DFT results

crystal & symmetry & theory & density ρ [g/cm^3] & E_hull (compound itself excluded from the hull) [meV/atom] & atomisation energy per atom [eV atom⁻¹] \\
\hline
CaTa2O6 & Cmc2_1 & r²SCAN & 7.28 & 38 & 7.15 \\